- 1T-CrSe2: rev-vdW-DF2 cell volume V 59.31 Å³, number of atoms in the cell 3
- Cs4CoO2I (C2/c): r2SCAN meta-GGA cell volume V 1065 Å³, number of formula units Z 4, volume per atom 33.29 Å³